Calculated properties

* monoclinic CsLiYI5 (C2/c): r²SCAN+rVV10 E_hull 45 meV/atom, cohesive energy (E_coh) 3.33 eV atom⁻¹, density ρ 4.09 g cm⁻³, formation enthalpy with spin-orbit coupling -1.560 eV atom⁻¹
* PrZr2F11 (Ibam): r²SCAN (remark: 4f levels left out) E_hull 10 meV/atom, density ρ 4.07 g cm⁻³